[r²SCAN] TaNbAsP (space group Pc): cell volume V = 133.2 Å³, number of formula units Z = 2
[AM05] MgB2C2 (space group Pnnm): volume of the conventional unit cell (Z = 2) = 91.64 Å³, volume per atom = 9.164 Å³
[GGA-PBEsol] WZn7 (space group Fm-3m): conventional cell volume (32 atoms) = 451.5 Å³
[r2SCAN+rVV10] Li4Ba2InBi3 (space group P-4m2): unit cell volume (10 atoms) = 277.4 Å³, volume per atom = 27.74 Å³